Calculations on Ba2TeS (space group P4/mmm) with HSE06 yield a calculated minimum vertical gap between the valence and conduction bands of 2.50 eV, a calculated band gap including spin-orbit coupling of 2.22 eV and a calculated minimum vertical band gap in the presence of SOC of 2.22 eV.